{"formula": "In2SiTe6", "sg": "C2/c", "xc": "r2SCAN+rVV10", "electric field gradient Vzz at In [×10²¹ V/m²]": 11.3, "asymmetry parameter of the electric field gradient at In": 0.72, "absolute value of the nuclear quadrupole coupling constant of indium [MHz]": 210, "highest In NQR frequency [MHz]": 33.5, "electric field gradient Vzz at Si [×10²¹ V/m²]": -1.37, "asymmetry parameter of the electric field gradient at Si": 0.36}
{"formula": "monoclinic CrBiO3", "xc": "r2SCAN+U", "electric field gradient Vzz at Bi [×10²¹ V/m²]": -34.1, "asymmetry parameter of the electric field gradient at Bi": 0.14, "absolute value of the nuclear quadrupole coupling constant of bismuth [MHz]": 348, "highest Bi NQR frequency [MHz]": 58.0}
{"formula": "alpha-Sn2P2O7", "xc": "r2SCAN", "electric field gradient Vzz at Sn [×10²¹ V/m²]": -20.9, "asymmetry parameter of the electric field gradient at Sn": 0.12, "electric field gradient Vzz at P [×10²¹ V/m²]": 6.11, "asymmetry parameter of the electric field gradient at P": 0.19}
{"formula": "In2AgTe4", "sg": "I-4, No. 82", "xc": "r2SCAN+rVV10", "electric field gradient Vzz at Ag [×10²¹ V/m²]": -0.51, "asymmetry parameter of the electric field gradient at Ag": 0.00, "electric field gradient Vzz at Te [×10²¹ V/m²]": -20.9, "asymmetry parameter of the electric field gradient at Te": 0.58}
{"formula": "AgSbSiO5", "sg": "Pnna, No. 52", "xc": "r2SCAN", "electric field gradient Vzz at Ag [×10²¹ V/m²]": 10.1, "asymmetry parameter of the electric field gradient at Ag": 0.62}
{"formula": "La5Sn2N2", "sg": "P4/mmm", "xc": "r2SCAN+rVV10", "electric field gradient Vzz at N [×10²¹ V/m²]": -0.34, "asymmetry parameter of the electric field gradient at N": 0.00, "absolute value of the nuclear quadrupole coupling constant of nitrogen [MHz]": 0.169, "highest N NQR frequency [MHz]": 0.126}
{"formula": "Ir2Lu", "sg": "Fd-3m, No. 227", "xc": "r2SCAN", "electric field gradient Vzz at Lu [×10²¹ V/m²]": 0.00}
{"formula": "SnCrRbCl6", "sg": "P312, No. 149", "xc": "r2SCAN+U+rVV10", "electric field gradient Vzz at Rb [×10²¹ V/m²]": -1.78, "asymmetry parameter of the electric field gradient at Rb": 0.00, "absolute value of the nuclear quadrupole coupling constant of rubidium [MHz]": 5.74, "highest Rb NQR frequency [MHz]": 2.87, "electric field gradient Vzz at Cr [×10²¹ V/m²]": 0.08, "asymmetry parameter of the electric field gradient at Cr": 0.04}
{"formula": "TlLaMgBr6", "sg": "P-31c", "xc": "r2SCAN+rVV10", "electric field gradient Vzz at Tl [×10²¹ V/m²]": 0.00, "electric field gradient Vzz at La [×10²¹ V/m²]": 3.61, "asymmetry parameter of the electric field gradient at La": 0.00, "absolute value of the nuclear quadrupole coupling constant of lanthanum [MHz]": 18.0, "highest La NQR frequency [MHz]": 3.85, "electric field gradient Vzz at Mg [×10²¹ V/m²]": -0.138}
{"formula": "MgAg2P2S6", "sg": "C2/c, No. 15", "xc": "r2SCAN", "electric field gradient Vzz at P [×10²¹ V/m²]": -0.57, "asymmetry parameter of the electric field gradient at P": 0.40}
{"formula": "CaLa6Zn5", "sg": "Cmmm", "xc": "r2SCAN", "electric field gradient Vzz at Ca [×10²¹ V/m²]": 0.85, "asymmetry parameter of the electric field gradient at Ca": 0.39, "absolute value of the nuclear quadrupole coupling constant of calcium [MHz]": 0.837, "highest Ca NQR frequency [MHz]": 0.177}
{"formula": "Bi2Y4SbSe", "sg": "P2/m, No. 10", "xc": "r2SCAN+rVV10", "electric field gradient Vzz at Sb [×10²¹ V/m²]": 2.42, "asymmetry parameter of the electric field gradient at Sb": 0.76, "absolute value of the nuclear quadrupole coupling constant of antimony [MHz]": 31.8, "highest Sb NQR frequency [MHz]": 8.74, "electric field gradient Vzz at Se [×10²¹ V/m²]": 2.36, "asymmetry parameter of the electric field gradient at Se": 0.34}
{"formula": "Hf3AuN2", "sg": "P6_3/mmc, No. 194", "xc": "r2SCAN", "electric field gradient Vzz at N [×10²¹ V/m²]": -0.40, "asymmetry parameter of the electric field gradient at N": 0.00, "absolute value of the nuclear quadrupole coupling constant of nitrogen [MHz]": 0.197, "highest N NQR frequency [MHz]": 0.148}
{"formula": "W2GdRbO8", "sg": "C2/c, No. 15", "xc": "r2SCAN", "electric field gradient Vzz at Rb [×10²¹ V/m²]": 1.71, "asymmetry parameter of the electric field gradient at Rb": 0.49, "absolute value of the nuclear quadrupole coupling constant of rubidium [MHz]": 5.53, "highest Rb NQR frequency [MHz]": 2.87, "electric field gradient Vzz at Gd [×10²¹ V/m²]": 12.3, "asymmetry parameter of the electric field gradient at Gd": 0.48}
{"formula": "Cu2HgSnTeSe3", "sg": "Cm", "xc": "r2SCAN+rVV10", "electric field gradient Vzz at Te [×10²¹ V/m²]": 36.0, "asymmetry parameter of the electric field gradient at Te": 0.85}
{"formula": "HgIBr", "sg": "Cmc2_1, No. 36", "xc": "r2SCAN+rVV10", "electric field gradient Vzz at I [×10²¹ V/m²]": 68.5, "asymmetry parameter of the electric field gradient at I": 0.05, "absolute value of the nuclear quadrupole coupling constant of iodine [MHz]": 1139, "highest I NQR frequency [MHz]": 342, "electric field gradient Vzz at Br [×10²¹ V/m²]": 42.5, "asymmetry parameter of the electric field gradient at Br": 0.06}
{"formula": "MgAg2GeSe4", "sg": "I-4, No. 82", "xc": "r2SCAN+rVV10", "electric field gradient Vzz at Mg [×10²¹ V/m²]": -0.195, "asymmetry parameter of the electric field gradient at Mg": 0.00, "absolute value of the nuclear quadrupole coupling constant of magnesium [MHz]": 0.936, "highest Mg NQR frequency [MHz]": 0.281, "electric field gradient Vzz at Ge [×10²¹ V/m²]": -0.079, "asymmetry parameter of the electric field gradient at Ge": 0.00}
{"formula": "CrPSe4", "sg": "P-1, No. 2", "xc": "r2SCAN+rVV10", "electric field gradient Vzz at Cr [×10²¹ V/m²]": -0.73, "asymmetry parameter of the electric field gradient at Cr": 0.53, "absolute value of the nuclear quadrupole coupling constant of chromium [MHz]": 2.64, "highest Cr NQR frequency [MHz]": 1.38, "electric field gradient Vzz at P [×10²¹ V/m²]": -2.44, "asymmetry parameter of the electric field gradient at P": 0.51}
{"formula": "Sn2InPd2RhLa3", "sg": "Amm2, No. 38", "xc": "r2SCAN", "electric field gradient Vzz at In [×10²¹ V/m²]": 4.46, "asymmetry parameter of the electric field gradient at In": 0.49, "absolute value of the nuclear quadrupole coupling constant of indium [MHz]": 83.3, "highest In NQR frequency [MHz]": 13.6, "electric field gradient Vzz at Sn [×10²¹ V/m²]": 10.1, "asymmetry parameter of the electric field gradient at Sn": 0.99}
{"formula": "MnBiLi4O6", "sg": "C2, No. 5", "xc": "r2SCAN+U", "electric field gradient Vzz at Bi [×10²¹ V/m²]": -16.2, "asymmetry parameter of the electric field gradient at Bi": 0.28, "absolute value of the nuclear quadrupole coupling constant of bismuth [MHz]": 165, "highest Bi NQR frequency [MHz]": 27.4, "electric field gradient Vzz at Mn [×10²¹ V/m²]": 6.37, "asymmetry parameter of the electric field gradient at Mn": 0.01}
{"formula": "Zn4Ni2Co", "sg": "I4/mmm, No. 139", "xc": "r2SCAN", "electric field gradient Vzz at Co [×10²¹ V/m²]": -2.14, "asymmetry parameter of the electric field gradient at Co": 0.11, "absolute value of the nuclear quadrupole coupling constant of cobalt [MHz]": 21.7, "highest Co NQR frequency [MHz]": 4.65, "electric field gradient Vzz at Ni [×10²¹ V/m²]": -0.75, "asymmetry parameter of the electric field gradient at Ni": 0.41}
{"formula": "RhMgLa2O6", "sg": "P-1, No. 2", "xc": "r2SCAN", "electric field gradient Vzz at La [×10²¹ V/m²]": 9.80, "asymmetry parameter of the electric field gradient at La": 0.82, "absolute value of the nuclear quadrupole coupling constant of lanthanum [MHz]": 48.8, "highest La NQR frequency [MHz]": 9.70, "electric field gradient Vzz at Mg [×10²¹ V/m²]": 0.35, "asymmetry parameter of the electric field gradient at Mg": 0.48}
{"formula": "Ca2IrIn3", "sg": "P63/mmc", "xc": "r2SCAN", "electric field gradient Vzz at Ca [×10²¹ V/m²]": 1.81, "asymmetry parameter of the electric field gradient at Ca": 0.00, "absolute value of the nuclear quadrupole coupling constant of calcium [MHz]": 1.78, "highest Ca NQR frequency [MHz]": 0.382, "electric field gradient Vzz at In [×10²¹ V/m²]": -14.7, "asymmetry parameter of the electric field gradient at In": 0.20}
{"formula": "Rb4P2S6·6H2O", "sg": "P2_1/c, No. 14", "xc": "r2SCAN", "electric field gradient Vzz at P [×10²¹ V/m²]": -0.66, "asymmetry parameter of the electric field gradient at P": 0.08}
{"formula": "MnTeO3", "sg": "Pnma, No. 62", "xc": "r2SCAN+U", "electric field gradient Vzz at Mn [×10²¹ V/m²]": 4.24, "asymmetry parameter of the electric field gradient at Mn": 0.32, "absolute value of the nuclear quadrupole coupling constant of manganese [MHz]": 33.8, "highest Mn NQR frequency [MHz]": 9.95, "electric field gradient Vzz at Te [×10²¹ V/m²]": -43.7, "asymmetry parameter of the electric field gradient at Te": 0.19}
{"formula": "Rh6SrSb4", "sg": "P-6m2, No. 187", "xc": "r2SCAN", "electric field gradient Vzz at Sr [×10²¹ V/m²]": -2.21, "asymmetry parameter of the electric field gradient at Sr": 0.00, "absolute value of the nuclear quadrupole coupling constant of strontium [MHz]": 16.3, "highest Sr NQR frequency [MHz]": 2.72}
{"formula": "C5H7BClNO2", "sg": "Pc, No. 7", "xc": "r2SCAN+rVV10", "electric field gradient Vzz at B [×10²¹ V/m²]": 2.99, "asymmetry parameter of the electric field gradient at B": 0.19, "absolute value of the nuclear quadrupole coupling constant of boron [MHz]": 2.93, "highest B NQR frequency [MHz]": 1.47, "electric field gradient Vzz at N [×10²¹ V/m²]": 1.64, "asymmetry parameter of the electric field gradient at N": 0.28}
{"formula": "AuRh3Y2", "sg": "R-3m, No. 166", "xc": "r2SCAN", "electric field gradient Vzz at Y [×10²¹ V/m²]": -0.69, "asymmetry parameter of the electric field gradient at Y": 0.00, "electric field gradient Vzz at Rh [×10²¹ V/m²]": -6.74, "asymmetry parameter of the electric field gradient at Rh": 0.03}
{"formula": "GaZnSm", "sg": "P6_3/mmc, No. 194", "xc": "r2SCAN", "electric field gradient Vzz at Zn [×10²¹ V/m²]": 7.82, "asymmetry parameter of the electric field gradient at Zn": 0.00, "absolute value of the nuclear quadrupole coupling constant of zinc [MHz]": 23.1, "highest Zn NQR frequency [MHz]": 6.92, "electric field gradient Vzz at Ga [×10²¹ V/m²]": 3.61, "asymmetry parameter of the electric field gradient at Ga": 0.00}
{"formula": "HgBaO2", "sg": "R-3m, No. 166", "xc": "r2SCAN", "electric field gradient Vzz at Ba [×10²¹ V/m²]": 10.8, "asymmetry parameter of the electric field gradient at Ba": 0.00, "absolute value of the nuclear quadrupole coupling constant of barium [MHz]": 61.6, "highest Ba NQR frequency [MHz]": 30.8, "electric field gradient Vzz at O [×10²¹ V/m²]": 13.5, "asymmetry parameter of the electric field gradient at O": 0.00}
{"formula": "ReWScO8", "sg": "P3m1, No. 156", "xc": "r2SCAN+rVV10", "electric field gradient Vzz at Sc [×10²¹ V/m²]": 1.34, "asymmetry parameter of the electric field gradient at Sc": 0.00, "absolute value of the nuclear quadrupole coupling constant of scandium [MHz]": 7.13, "highest Sc NQR frequency [MHz]": 1.53, "electric field gradient Vzz at W [×10²¹ V/m²]": 4.09, "asymmetry parameter of the electric field gradient at W": 0.00}
{"formula": "CaRh2PdC", "sg": "P4/mmm", "xc": "r2SCAN", "electric field gradient Vzz at Ca [×10²¹ V/m²]": -0.65, "asymmetry parameter of the electric field gradient at Ca": 0.00, "absolute value of the nuclear quadrupole coupling constant of calcium [MHz]": 0.643, "highest Ca NQR frequency [MHz]": 0.138, "electric field gradient Vzz at Rh [×10²¹ V/m²]": 2.14, "asymmetry parameter of the electric field gradient at Rh": 0.24}